Computed values

compound, space group, method, remark, ΔEf [eV/atom], expt.
orthorhombic Ni₂Ta, Cmmm, SevenNet-0 (machine-learned potential), -, -0.3, -
monoclinic NpRb₂SbTe₄, P2/m, r2SCAN+rVV10, -, -1.0, -
hexagonal W₃TiN₄, P6̄m2, PET-OMAD-S (machine-learned potential), -, -0.8, -
tetragonal Al₂CuAgTe₄, I4̄, r2SCAN meta-GGA, -, -0.4, -
tetragonal PtPd₂Sc₃, P4/mmm, HSE06 hybrid DFT, -, -1.2, -
triclinic GaRbAs₂O₇, P1̄, r2SCAN meta-GGA, -, -1.7, -
OsCl3, P63/mcm, r2SCAN+rVV10, -, -0.6, OsCl3 (phase not stated): formation enthalpy = -190.4 kJ/mol (298 K)
monoclinic Cu₃V₄Hf₂C₃, C2/c, r2SCAN meta-GGA, -, -0.5, -
cubic AlCu₄Zr, F4̄3m, r2SCAN meta-GGA, -, -0.2, -
BeZn4S3Te2, R3m, DFT-LDA, doubtful: it includes the strain energy of another functional's geometry, -0.6, -
triclinic ScSeCl₇, P1, SG4, doubtful: it includes the strain energy of another functional's geometry, -1.0, -
Ba3Tc2O8, R-3m, r2SCAN meta-GGA, -, -2.4, -
monoclinic ThGeS₄, P2₁/c, r2SCAN+rVV10, -, -1.3, -
hexagonal GaFeU, P6̄2m, DFT (PBEsol), -, -0.2, -
BaCuPSe4, I-4, r2SCAN meta-GGA, -, -0.8, -
tetragonal AgNi₃Co₄, P4̄m2, r2SCAN-L, doubtful: it includes the strain energy of another functional's geometry, 0.1, -
orthorhombic AlCu₂Pd₆, Fmmm, r2SCAN meta-GGA, -, -0.4, -
monoclinic ZrTl₂I₄Cl₂, C2/m, r2SCAN+rVV10, -, -1.2, -
orthorhombic Al₂SrBa₂N₄, Pnn2, r2SCAN meta-GGA, -, -1.1, -
Sc2GeTe4, R-3m, r2SCANh, -, -1.0, -
Cu5Zn2, C2/c, r2SCAN meta-GGA, -, -0.1, -
monoclinic TaSr₂Rb₃O₆, C2/m, r2SCAN meta-GGA, -, -2.6, -
monoclinic Mn₂LiO₃, C2/m, r2SCAN+U, -, -2.1, -
Ca2Pt2GaSn3, Cm, optB88-vdW, doubtful: it includes the strain energy of another functional's geometry, -0.8, -